{"formula": "BaCrF6Na", "sg": "P312", "xc": "r2SCAN+U", "electron mass (in the ab plane) [m_e]": 13, "electron mass (along c) [m_e]": 11}
{"formula": "CoO8V3", "sg": "P1", "xc": "r2SCAN+U", "electron mass (at 8° from [110]) [m_e]": 7.7, "electron mass (at 13° from [1−1−1]) [m_e]": 16, "electron mass (at 13° from [1−11]) [m_e]": 31}
{"formula": "CdMn2Br6", "sg": "P-31m", "xc": "r2SCAN+U+rVV10", "electron mass (in the ab plane) [m_e]": 0.41, "electron mass (along c) [m_e]": 0.54}
{"formula": "Li6Po2Se", "sg": "I4/mmm", "xc": "r²SCAN", "electron mass (in the ab plane) [m_e]": 0.39, "electron mass (along c) [m_e]": 0.38}
{"formula": "Li2MnN2", "sg": "P-3m1", "xc": "r²SCAN", "electron mass (in the ab plane) [m_e]": 1.2, "electron mass (along c) [m_e]": 6.2}
{"formula": "BeCrS7Sm3", "sg": "P63", "xc": "r²SCAN", "electron mass (in the ab plane) [m_e]": 9.0, "electron mass (along c) [m_e]": 1.5}
{"formula": "K3LiPa2Se6", "sg": "C2/m", "xc": "r2SCAN+rVV10", "electron mass (at 19° from the normal to the ab plane) [m_e]": 9.6, "electron mass (at 19° from a) [m_e]": 14, "electron mass (along b) [m_e]": 21}
{"formula": "KO2SU", "sg": "P4mm", "xc": "r²SCAN", "electron mass (in the ab plane) [m_e]": 8.0, "electron mass (along c) [m_e]": 3.7}